Calculated properties

Nb2 V9 (C2/m, no. 12) by PET-OMAD-S (machine-learned potential) → cell volume (22 atoms) 303.1 Å³, volume per atom 13.78 Å³
Cu1 Ta3 (Pm-3n, no. 223) by DFT-r2SCAN → cell volume (Z = 2) 132.9 Å³, volume per atom 16.61 Å³